DFT results

[HSE06 hybrid DFT] Y3NiIn5 (space group P-62m), (10-10) surface, 19.1 Å film (remark: doubtful: it includes the strain energy of another functional's geometry): γ_surf = 1.02 J m⁻²
[r2SCAN meta-GGA] Sc4GePSe2 (space group P2/m, #10): average interband contribution to Im(ε) in the 800–2500 nm range = 5.1
[r2SCAN meta-GGA] khatyrkite (copper dialuminide), (100) face, top layer a half-occupied layer of Al, then Cu: vacuum work function = 4.47 eV
[r2SCAN meta-GGA] ZrNi2In5 (space group I4/mmm, #139) (remark: doubtful: it includes the strain energy of another functional's geometry): formation energy from the elements = -0.24 eV per atom
[r2SCAN meta-GGA] LuScO3 (space group P63cm): B/G ratio = 2.19, longitudinal sound velocity vL = 6.26 km s⁻¹, S-wave velocity VS = 3.34 km s⁻¹, average sound velocity = 3.73 km s⁻¹, ΘD = 473 K, κph,min = 1.3 W/mK
[r2SCAN meta-GGA] La2InGe2 (space group P4/mbm, #127): phonon-limited resistivity at 300 K along the most conductive direction (r2SCAN, with any spin-orbit correction) = 37.92 uOhm cm
[r²SCAN+U] ZnFeAlO4 (space group Imma), at 600 K: third-order anharmonic force in classically sampled thermal configurations as a percent of the harmonic force = 20, four-phonon share of heat-carrying phonon scattering in per cent = 7, percent of lattice heat conduction due to interband phonon tunneling = 7
[SevenNet-l3i5 (machine-learned potential)] MgHg2Zn3Te6 (space group P3m1, #156): lowest zone-center optical phonon frequency (negative if imaginary) = 16.79 cm-1